formula, space group, theory, result
HfS4Zr, C2/m, r²SCAN+D3(BJ), volume of the conventional unit cell 269.3 Å³; number of formula units Z 2
AgPdZnZr, F-43m, r2SCAN, volume of the conventional unit cell (Z = 4) 271.5 Å³; volume per atom 16.97 Å³